Calculations on the (100) surface plane of Zr-Ir-In compound ZrIr2In (I4/mmm) (8.6 Å slab) with r²SCAN+D3(BJ)-ATM yield a surface energy of 2.25 J/m².

Calculations on the yttrium aluminum sulfide Y3Al5S12 (Ia-3d) with r2SCAN yield a shear modulus of 41.3 GPa, a Young's modulus of 106 GPa, a Poisson ratio of 0.29, a density of 3.18 g/cm³, a hydrostatic bulk modulus of 84.5 GPa and a universal anisotropy index of 0.17.

With r2SCAN, we obtain for CaAg2Al2 (P4/nmm) a mean Bader charge (Ca) of 1.41 e, a mean Bader charge (Ag) of -1.69 e and a mean Bader charge (Al) of 0.98 e.

With PBEsol, we obtain for the Ti-Mo-Al compound Ti3MoAl2 (P4/mmm) a resistivity times mean free path, ρλ (in the basal plane) of 17.69 10⁻¹⁶ Ω m², a Poisson's ratio (Hill average) of 0.319, a longitudinal speed of sound in a polycrystal of 6.346 km/s, a transverse speed of sound in a polycrystal of 3.269 km/s and an elastic Debye temperature of 434.8 K.